Computed values

bilayer Bi<sub>2</sub>Te<sub>3</sub> | r2SCAN+rVV10 | k<sub>n</sub>: 33.1 GPa/nm | shear stiffness per unit area: 17.2 GPa/nm | interlayer distance between facing atomic planes: 2.99 angstrom
bilayer LuAgP<sub>2</sub>Se<sub>6</sub> | r2SCAN+rVV10 | k<sub>n</sub>: 42.3 GPa/nm | shear stiffness per unit area: 16.9 GPa/nm | interlayer distance between facing atomic planes: 3.186 angstrom